r2SCAN predicts that orthorhombic CaCuGe (Pnma) has a shear modulus of 45.8 GPa, a Young's modulus E of 112 GPa, a Poisson's ratio ν of 0.23, a calculated density of 5.13 g/cm³, a bulk modulus −V(∂P/∂V) of 67.0 GPa and a Ranganathan–Ostoja-Starzewski anisotropy index of 0.31.
r2SCAN predicts that rhombohedral S2SrY (R-3m) has an imaginary dielectric function ε_2 (interband only) at 0.5 eV of 1.2, an imaginary dielectric function ε_2 (interband only) at 0.75 eV of 1.8, an imaginary dielectric function ε_2 (interband only) at 1 eV of 7.5, an imaginary dielectric function ε_2 (interband only) at 1.25 eV of 3.2, an imaginary dielectric function ε_2 (interband only) at 1.5 eV of 1.7 and an imaginary dielectric function ε_2 (interband only) at 2 eV of 0.87.
HSEsol predicts that monoclinic Ca2LaO6Sb (P21/c) has a calculated band gap E_g of 5.20 eV.
r2SCAN+rVV10 gives tetragonal Au2BaSbSn (I-4m2) a principal EFG component V_zz at the Ba site of 7.59 ×10²¹ V/m², an electric field gradient asymmetry η at the barium nucleus of 0.00, an absolute value of the nuclear quadrupole coupling constant of barium of 43.3 MHz, a highest-frequency Ba NQR line of 21.7 MHz, a principal EFG component V_zz at the Sn site of -21.5 ×10²¹ V/m² and an electric field gradient asymmetry η at the tin nucleus of 0.00.